Task: estimate the DFT (r2SCAN) result for ZrTi7Se8 (space group Cm).
Answer: conventional cell volume 575.1 Å³, number of formula units Z 2 and volume per atom 17.97 Å³

Q: What does PET-OMat-S (machine-learned potential) give for BiRuO3 (space group P4mm)?
A: The volume of the conventional unit cell is 65.26 Å³ and the number of formula units Z is 1.

Task: estimate the DFT (r2SCAN) result for SrBi<sub>2</sub>NbO<sub>6</sub> (space group R3).
Answer: unit-cell volume (hexagonal axes, Z = 3) 460.0 Å³

Task: estimate the MACE-MPA-0 (machine-learned potential) result for La<sub>3</sub>LuSc<sub>2</sub>O<sub>9</sub> (space group P3m1).
Answer: cell volume V (15 atoms) 212.4 Å³ and volume per atom 14.16 Å³

Task: estimate the DFT (r2SCAN) result for Li<sub>2</sub>Be<sub>2</sub>PAs (space group P4mm).
Answer: volume of the unit cell 82.25 Å³, number of formula units Z 1 and volume per atom 13.71 Å³

Q: What does rVV10 give for C3H5NTe2 (space group P-1)?
A: The unit-cell volume (Z = 2) is 329.2 Å³ and the volume per atom is 14.97 Å³.

Q: What does revPBE give for VMoCoNi<sub>3</sub> (space group C2)?
A: The volume of the conventional unit cell is 145.1 Å³ and the number of formula units Z is 2.

Q: What does r2SCAN+D3(BJ) give for CdAl<sub>2</sub>SnO<sub>6</sub> (space group P-3m1)?
A: The unit-cell volume is 115.5 Å³ and the number of atoms in the cell is 10.

Q: What does DFT (r2SCAN) give for Cs<sub>2</sub>CoBr<sub>4</sub> (space group Pnma)?
A: The volume of the unit cell (28 atoms) is 1076 Å³.

Q: What does DFT (PBE) give for wurtzite InP (space group P63mc)?
A: The unit cell volume is 106.6 Å³ and the number of atoms in the cell is 4.

Task: estimate the hybrid DFT (HSE06) result for ZnIn2Te4 (space group I-4).
Answer: volume of the conventional unit cell (Z = 2) 481.7 Å³ and volume per atom 34.41 Å³

Q: What does SevenNet-0 (machine-learned potential) give for magnesium aluminum oxide spinel (space group Fd-3m)?
A: The volume of the unit cell is 545.5 Å³, the number of formula units Z is 8 and the volume per atom is 9.742 Å³.

Task: estimate the DFT (r2SCAN) result for Tb<sub>4</sub>Ni<sub>13</sub>C<sub>4</sub> (space group Cmmm).
Answer: volume of the conventional unit cell 532.6 Å³ and number of formula units Z 2

Task: estimate the DFT (PBE) result for Li3Au (space group Fm-3m).
Answer: unit-cell volume 252.2 Å³, number of formula units Z 4 and volume per atom 15.77 Å³

Q: What does DFT (PBE) give for CsSmGeS4 (space group P21)?
A: The volume of the conventional unit cell is 413.0 Å³, the number of atoms in the cell is 14 and the volume per atom is 29.50 Å³.

Task: estimate the vdW-DF result for AlNbO<sub>4</sub> (aluminium niobate) (space group P-4m2).
Answer: unit cell volume (Z = 1) 62.55 Å³

Q: What does DFT (PBEsol) give for Sn<sub>2</sub>SbVO<sub>6</sub> (space group Pmm2)?
A: The cell volume is 141.3 Å³ and the number of atoms in the cell is 10.

Task: estimate the DFT (r2SCAN) result for Cs<sub>2</sub>KRhF<sub>6</sub> (space group Fm-3m).
Answer: volume of the conventional unit cell 744.0 Å³ and number of formula units Z 4

Task: estimate the DFT (PBE) result for Ni<sub>2</sub>CuSn (space group F-43m).
Answer: unit cell volume (Z = 4) 216.5 Å³ and volume per atom 13.53 Å³

Q: What does DFT (LDA) give for Sr<sub>4</sub>PbS<sub>5</sub> (space group I4/m)?
A: The volume of the conventional unit cell (Z = 2) is 513.9 Å³.

Task: estimate the r2SCAN+rVV10 result for Rb3SeI (space group Pnma).
Answer: volume of the unit cell (Z = 4) 882.0 Å³

Q: What does hybrid DFT (HSE06) give for CsCuBr3 (space group I4/mmm)?
A: The unit cell volume (Z = 4) is 662.6 Å³ and the volume per atom is 33.13 Å³.

Q: What does revPBE give for GaAlO<sub>3</sub> (space group R32)?
A: The volume of the conventional unit cell (hexagonal axes) is 290.9 Å³ and the number of formula units Z is 6.

Task: estimate the PET-OMat-S (machine-learned potential) result for In<sub>6</sub>AsSb<sub>5</sub> (space group Pmm2).
Answer: volume of the unit cell (Z = 1) 423.9 Å³

Task: estimate the DFT (r2SCAN) result for Sc<sub>6</sub>Al<sub>2</sub>O (space group Fm-3m).
Answer: conventional cell volume (Z = 4) 688.2 Å³

Task: estimate the DFT (PBEsol) result for MgAg<sub>2</sub>GeTe<sub>4</sub> (space group C2).
Answer: unit cell volume 496.5 Å³ and number of formula units Z 2

Q: What does PET-OMAD-S (machine-learned potential) give for Mo<sub>2</sub>Ru (space group I4/mmm)?
A: The unit cell volume is 89.14 Å³, the number of atoms in the cell is 6 and the volume per atom is 14.86 Å³.

Q: What does r2SCAN+rVV10 give for BaSrI4 (space group Pmc21)?
A: The conventional cell volume is 480.5 Å³ and the number of atoms in the cell is 12.

Q: What does hybrid DFT (HSE06) give for ε-Ti2N (space group P42/mnm)?
A: The conventional cell volume (Z = 2) is 72.40 Å³.

Task: estimate the DFT (r2SCAN) result for Li<sub>6</sub>Sr<sub>3</sub>Ta<sub>2</sub>O<sub>11</sub> (space group Pmma).
Answer: unit cell volume (Z = 2) 511.7 Å³

Task: estimate the DFT (PBEsol) result for TiNbSiGe (space group Cmm2).
Answer: unit-cell volume 123.8 Å³ and number of atoms in the cell 8

Q: What does DFT (PBEsol) give for Cr<sub>2</sub>F<sub>5</sub> (dichromium pentafluoride) (space group C2/c)?
A: The cell volume is 343.3 Å³, the number of formula units Z is 4 and the volume per atom is 12.26 Å³.